Simulation summary

We ran DFT (r2SCAN) on Ba2SrCu2 (P4/mbm) and found that its modulus of the strontium nuclear quadrupole coupling e²Qq/h is 6.47 MHz, its highest Sr NQR frequency is 1.08 MHz, its EFG tensor eigenvalue Vzz for Cu is -2.48 ×10²¹ V/m², its ηQ(Cu) is 0.97, its modulus of the copper nuclear quadrupole coupling e²Qq/h is 13.2 MHz and its highest Cu NQR frequency is 7.57 MHz.

When TlSe-type InGaTe2 (I4/mcm, No. 140) is calculated with r2SCAN+rVV10, the number of electrons in occupied 5s states per In atom is 1.8, the DOS-weighted average of E − EF over occupied In 5s states is -3.93 eV, the number of electrons in occupied 5p states per In atom is 1.2, the number of electrons in occupied 4s states per Ga atom is 1.2, the DOS-weighted average of E − EF over occupied Ga 4s states is -7.32 eV and the number of electrons in occupied 4p states per Ga atom is 1.9.

We ran DFT (r2SCAN) on YTiBO5 (C2/c, No. 15) and found that its B–O nearest-neighbor distance is 1.49 Å, its Ti–O nearest-neighbor distance is 1.83 Å and its Y–O nearest-neighbor distance is 2.17 Å.

When a neutral O vacancy defect (VO) in Ti3NiAl2O (Fd-3m, No. 227) (O-rich conditions) is calculated with DFT (r2SCAN), the ΔEf without atomic relaxation is 6.18 eV and the change in total magnetic moment is 0.0 Bohr magnetons.

We ran DFT (r2SCAN) on LaOSe (I4/mmm, No. 139) and found that its convex hull distance ΔE_hull is 40 meV atom⁻¹, its cohesive energy is 5.93 eV atom⁻¹ and its mass density is 5.79 g/cc.

When Sn vacancy in Al2Sn(BO3)2F2 (I41/amd) is calculated with r2SCAN with HSE06 band edges (remark: further charges may be stable), the number of singly occupied orbitals in the -1 charge state is 1 and the number of singly occupied orbitals in the -2 charge state is 0.00.

We ran DFT (r2SCAN) on Sr2Pt8P (Amm2, No. 38) and found that its elastic stiffness C11 is 275 GPa, its elastic stiffness C12 is 124 GPa, its elastic stiffness C13 is 121 GPa, its elastic stiffness C22 is 203 GPa, its elastic stiffness C23 is 112 GPa and its elastic stiffness C33 is 236 GPa.

We ran DFT (r2SCAN) on the 193Ir Mössbauer effect in Na4IrO5 (P-1, No. 2) and found that its isomeric shift of iridium referred to Ir metal is 0.79 mm/s.

We ran r2SCAN shifted to the HSE06 gap on CsYSiO4 (P21/m, No. 11) and found that its n(0) is 1.69, its optical permittivity ε_opt is 2.87, its refractive index at 589 nm is 1.71, its long-wavelength birefringence is 0.030, its birefringence Δn at 589 nm is 0.031 and its Abbe's number is 57.

We ran hybrid DFT (HSE06) on a substitutional Cl impurity at the S site (ClS) in orthorhombic SiS2 and found that its charge-state transition level (1+/0) referenced to the VBM is 2.08 eV, its charge-state transition level (1+/0) under the CBM is 1.76 eV, its charge-state transition level (0/1-) referenced to the VBM is 2.85 eV and its charge-state transition level (0/1-) under the CBM is 0.99 eV.

We ran DFT (r2SCAN) on YZrCo6B4 (Pmmm, No. 47) and found that its resistivity–mean free path product along the worst axis is 46.4 ×10⁻¹⁶ Ω m² and its current spin polarization is 19 %.

When CaZnSi3O8 (P-1, No. 2) is calculated with DFT (r2SCAN), the average electron effective mass is 0.50 m₀.

We ran DFT (r2SCAN) on Mg3RhPt2In3 (P-62m, No. 189) and found that its N(EF) including spin-orbit coupling is 0.38 per eV per atom.

When the (0001) surface of TaNbInC (P-6m2, No. 187) (outermost layer In, subsurface Ta and, on the other side, outermost layer Ta, subsurface C) is calculated with DFT (r2SCAN), the mean E_surf is 1.89 J m⁻² and the mean surface stress (fxx + fyy)/2 (tension positive) is 2.0 N/m.

When Hf3Zn2Ga4 (C2/m, No. 12) is calculated with DFT (r2SCAN), the mean Bader effective charge QB of Hf is 1.31 e, the mean Bader effective charge QB of Zn is -0.47 e and the mean Bader effective charge QB of Ga is -0.75 e.

We ran r2SCAN+rVV10 on P63/mmc lithium arsenide (10-10) deposited on F-43m gallium nitride (110) and found that its work per unit area to separate the interface into two free surfaces is 1.20 J m⁻², its shortest film–substrate distance is 1.89 Å and its dipole-induced potential shift at the interface is -1.51 eV.

When BaScO3 (Pm-3m, No. 221) is calculated with DFT (r2SCAN), the mean Bader effective charge QB of Ba is 1.59 e, the mean Bader effective charge QB of Sc is 2.08 e and the mean Bader effective charge QB of O is -1.22 e.

When the (100) surface of Ag2ZnP2O7 (P42/mnm, No. 136) (outermost layer AgO2, subsurface AgP2O2, from the bulk band edges) is calculated with hybrid DFT (HSE06), the VBM depth below vacuum is 8.1 eV.

We ran DFT (r2SCAN) on MoFe2B (Cmcm, No. 63) and found that its EFG tensor eigenvalue Vzz for Mo is 5.98 ×10²¹ V/m², its ηQ(Mo) is 0.83, its modulus of the molybdenum nuclear quadrupole coupling e²Qq/h is 3.18 MHz, its highest Mo NQR frequency is 0.865 MHz, its EFG tensor eigenvalue Vzz for Fe is 1.00 ×10²¹ V/m² and its ηQ(Fe) is 0.78.

When Zr4Nb2Al3C3 (C2/c) is calculated with DFT (r2SCAN), the number of electrons in occupied 4d states per Zr atom is 2.9, the DOS-weighted average of E − EF over occupied Zr 4d states is -2.49 eV, the number of electrons in occupied 4d states per Nb atom is 4.1, the DOS-weighted average of E − EF over occupied Nb 4d states is -2.72 eV, the number of electrons in occupied 3p states per Al atom is 2.2 and the DOS-weighted average of E − EF over occupied Al 3p states is -2.32 eV.

We ran DFT (r2SCAN) on Ca2RhO4 (Pbam, No. 55) and found that its electronic DOS at the Fermi energy is 0.20 per eV per atom.

We ran DFT (r2SCAN) on Ni3Sn-type UPt3 and found that its reflection dip wavelength λ_dip is 440 nm and its R at the reflectance dip is 47 %.

We ran DFT-PBEsol on V6Mo3MnCr2 (Cmmm, No. 65) (+1.2% [010] uniaxial strain) and found that its frequency of the lowest Γ-point optical mode (negative values denote imaginary frequencies) is 151.3 1/cm.

When LaY5Au6 (Cmmm, No. 65) is calculated with DFT (r2SCAN), the calculated SOC-corrected band gap is 0.00 eV.

We ran r2SCAN+rVV10 on P-3m1 CaMg2As2(0001) deposited on Fm-3m scandium nitride (100) and found that its work per unit area to separate the interface into two free surfaces is 0.79 J m⁻², its shortest film–substrate distance is 2.20 Å and its dipole-induced potential shift at the interface is 0.42 eV.

When HfNi2As2 (P-3m1, No. 164) is calculated with HISS, the calculated E_gap is 0.0 eV.

We ran DFT (r2SCAN) on MgNb2Rh3 (P4/mmm, No. 123) and found that its ε′(633 nm) is -3.4 and its imaginary permittivity ε″ at 633 nm is 32.

We ran r2SCAN+U on Ni2TiO4 (Fd-3m, No. 227) and found that its ηQ(O) is 0.00, its modulus of the oxygen nuclear quadrupole coupling e²Qq/h is 1.17 MHz and its highest O NQR frequency is 0.351 MHz.

We ran r2SCAN+rVV10 on ZnSc2Te4 (Fd-3m, No. 227) and found that its σ_abs/V for a small spherical nanoparticle in water at λ = 400–700 nm is 11 μm²/μm³ and its σ_abs/V for a small spherical nanoparticle in water at λ = 700–1350 nm is 0.76 μm²/μm³.

When SrGa2 (P6/mmm) is calculated with DFT (r2SCAN), the ωp is 3.93 eV, the root-mean-square Fermi velocity is 6.27 ×10⁵ m/s, the bulk resistivity × electron mean free path is 21.2 ×10⁻¹⁶ Ω m², the ωp,min is 2.68 eV, the maximum plasma frequency is 4.42 eV and the resistivity–mean free path product along the best axis is 17.1 ×10⁻¹⁶ Ω m².

We ran DFT (r2SCAN) on NbV3C2As2 (P3m1) (remark: metallic, and in good metals electrons carry most of the heat) and found that its ratio of bulk to shear moduli (K/G) is 1.67, its longitudinal wave velocity is 7.41 km s⁻¹, its shear sound velocity is 4.27 km s⁻¹, its average sound velocity is 4.74 km s⁻¹, its θD is 609 K and its minimum lattice thermal conductivity is 1.7 W/m·K.

When Sc substituting for Zr (13-fold site) in Zr6RuBi2 (P31m) (1 in 18) is calculated with DFT-PBEsol, the energy of substitution is -0.2 eV.